First-principles data

- HgZnS2 (Pmn21): r²SCAN-L atomic volume 22.8 Å^3/atom